r2SCAN meta-GGA predicts that Sc4Ru2CuZn [R-3m] has a wavelength (dip in reflectance) of 400 nm and a reflectance (dip in reflectance) of 40 %.
r2SCAN meta-GGA gives CsHB2P2O9 [P2_1/c, monoclinic] an electrons per atom (filled shells, P 3p) of 1.1, a band centre from the valence band top (filled shells, P 3p) of -5.77 eV, an electrons per atom (filled shells, O 2p) of 5.0 and a band centre from the valence band top (filled shells, O 2p) of -3.18 eV.
r2SCAN meta-GGA predicts that ordered Zr0.5Ti0.5Pd3 [P4/mmm, tetragonal] has a plasma frequency of 2.35 eV, a rms Fermi velocity of 3.84 ×10⁵ m/s, a resistivity times mean free path of 42.0 ×10⁻¹⁶ Ω m², a lowest plasma frequency of 2.01 eV, a highest plasma frequency of 2.51 eV and a resistivity times mean free path along best axis of 35.1 ×10⁻¹⁶ Ω m².
r2SCAN+rVV10 predicts that ZnGa2SiS6 [C2, monoclinic] (no spin) has a density of 3.34 g/cm³ and a cohesive energy of 3.94 eV/atom.